DFT results

r2SCAN gives LuCo2 (P63/mmc) a net magnetic moment μ of 0.9 Bohr magnetons per atom.